Crystal  Space group  Theory  Result
ZnSnSb2  I-42d  DFT (LDA)  volume of the conventional unit cell (Z = 4) 481.2 Å³
K2Sc12Ge3PS11  Ama2, #40  DFT (r2SCAN)  volume of the conventional unit cell (116 atoms) 2477 Å³
Cr3Si-type Nb3Al  -  DFT (PBEsol)  volume of the conventional unit cell (8 atoms) 135.7 Å³
LiTaWN4  Pmn21, #31  DFT (r2SCAN)  volume of the conventional unit cell 181.4 Å³; number of formula units Z 2